K2CuNbS4 (Fddd) by r²SCAN+rVV10 → field gradient Vzz (S) 4.44 ×10²¹ V/m², field gradient's asymmetry (S) 0.19, quadrupole coupling size (S) 7.45 MHz, highest NQR line (S) 3.75 MHz
Ga3BeCu4Sc4Li3 (R3m, #160) by DFT (r2SCAN) → net moment 0.0 μB/atom
glassy Y2O3, zirconium substituting for yttrium by hybrid DFT (HSE06) (remark: this method failed its lab check; a learned potential made the glass) → standard deviation over sites of the transition level above valence band (+1/0) 0.31 eV, standard deviation over sites of the transition level above valence band (0/-1) 0.27 eV
PNF2 (Cmc2_1, #36), fluorine self-interstitial, under the most favorable growth conditions for the defect by r²SCAN+rVV10 with HSE06 band edges → formation energy with Fermi level in mid gap 1.86 eV
Zn5MgS2Se4 (Cm, #8), uniaxially strained by -1.5% along [001] by r²SCAN+D3(BJ)-ATM → mean electronic relative permittivity 5.650, long-wavelength refractive index (mean over directions) 2.377
benitoite-type BaSi4O9, carbon substituting for oxygen, Wyckoff site 6k, x = 0.4, y = 0.26, z = 0.25 by hybrid DFT (HSE06) (remark: further charges may be stable) → zero phonon line (electron capture at charge 0) 3.26 eV, relaxation energy (electron capture at charge 0) 1.59 eV, mean phonon energy (electron capture at charge 0) 74 meV, lower bound on the Huang Rhys factor (electron capture at charge 0) 21.5, classical barrier to nonradiative capture (electron capture at charge 0) 0.44 eV, emission peak if radiative (electron capture at charge 0) 1.67 eV
InAu3Sr2Ge4 (P-4m2, #115) by DFT (r2SCAN) → states at the Fermi level per eV per atom of its element (Sr 4d) 0.20, states at the Fermi level per eV per atom of its element (Au 5d) 0.099, states at the Fermi level per eV per atom of its element (In 5s) 0.080, states at the Fermi level per eV per atom of its element (In 5p) 0.10, states at the Fermi level per eV per atom of its element (Ge 4s) 0.038, states at the Fermi level per eV per atom of its element (Ge 4p) 0.33
GaO3H3 (R-3, #148) by r²SCAN shifted to the HSE06 gap → refractive index at long wavelengths 1.68, electronic permittivity 2.83, refractive index at 589 nm 1.70, birefringence at long wavelengths 0.001, birefringence at 589 nm 0.001, Abbe number 69; vs expt.: GaO3H3 (söhngeite, Im-3): refractive index 1.736
Zn4Au3CuCa2 (P-4m2, #115) by DFT (r2SCAN) → width of hyperbolic range 0.00 eV, mean interband ε2 from 800 to 2500 nm 47
Cu4Ni5Rh (P4/mmm, #123) by SOGGA → density of states within about 0.2 eV of the Fermi level 1.384 states/eV per atom, largest spin moment on one atom 0.431 μB
In7Pd3 (Im-3m, #229) by DFT (r2SCAN) → plasma energy 4.9 eV, root mean square Fermi speed 0.99 ×10⁶ m/s, coupling weighted logarithmic mean phonon energy 9.7 meV, coupling weighted root mean square phonon energy 12 meV, lambda times mean square phonon energy 35 meV², phonon energy below which half of lambda lies 9.4 meV
Pt12Pd3Ir (P4/mmm, #123) by DFT (r2SCAN) → resistivity times mean free path along worst axis 8.77 ×10⁻¹⁶ Ω m²
C (carbon), gold interstitial migration, diamond-cubic, q=-1 by DFT (r2SCAN) → migration barrier (in all three dimensions) 7.44 eV
Sn7Fe5 (I4mm, #107) by MACE-MPA-0 (machine-learned potential) → bulk modulus 81 GPa
metanatrolite (Na2Al2Si3O10) (C2) by r²SCAN shifted to the HSE06 gap → onset of direct absorption at 1 per μm 6.81 eV, calculated onset above band gap 0.38 eV, onset of direct absorption at 10 per μm 8.17 eV, direct absorption at 589 nm 0.00 per μm, efficiency of an ideal solar cell 0.5 μm thick by direct absorption 0.0 %
CrNb (Pm-3m, #221) by DFT (r2SCAN) → permittivity at 633 nm (ε1) 14, permittivity at 633 nm (ε2) 31
YPS4 (I41/acd), Hf on Y's site, site 8a at 0 0.25 0.38 by r²SCAN with HSE06 band edges (remark: further charges may be stable) → transition level above valence band (+1/-1) 2.40 eV, transition level below conduction band (+1/-1) 0.81 eV
TiAg2BaS4 (I222, #23), (001) facet, Ag termination above 2 S, from the bulk band edges by DFT (r2SCAN) → surface electron affinity 4.3 eV
Rb2NaGaF6 (Fm-3m) by DFT (r2SCAN) → bulk modulus 49 GPa
Ga2TeSe2 (Cc, #9) by r²SCAN+rVV10 → bulk over shear modulus 1.51, longitudinal sound speed 3.51 km/s, transverse sound speed 2.08 km/s, mean sound speed 2.30 km/s, Debye temperature 229 K, minimum lattice thermal conductivity 0.47 W/(m K)
V2Y2O7 (P-1, #2), at T = 300 K by r²SCAN+U → lattice thermal conductivity within one 100 nm grain (a) 4.1 W/(m K), lattice thermal conductivity within one 100 nm grain (b) 4.1 W/(m K), lattice thermal conductivity within one 100 nm grain (c) 4.3 W/(m K)
AgBi3S5 (C2/m) by r²SCAN+rVV10 → shear modulus 20 GPa, Young's modulus 53 GPa
Al2CuIr2MnV2 (P-4m2, #115) by DFT (r2SCAN) → plasma frequency 1.93 eV, rms Fermi velocity 2.16 ×10⁵ m/s, resistivity times mean free path 31.7 ×10⁻¹⁶ Ω m², lowest plasma frequency 1.92 eV, highest plasma frequency 1.94 eV, resistivity times mean free path along best axis 30.6 ×10⁻¹⁶ Ω m²
Sc2BaSb2O (P4/mmm, #123) by r²SCAN+rVV10 → wavelength (dip in reflectance) 740 nm, reflectance (dip in reflectance) 31 %